Simulation summary

r2SCAN+rVV10 gives monoclinic C6Te2F12 (space group P21/c) a computed SOC-corrected minimum direct gap of 2.16 eV.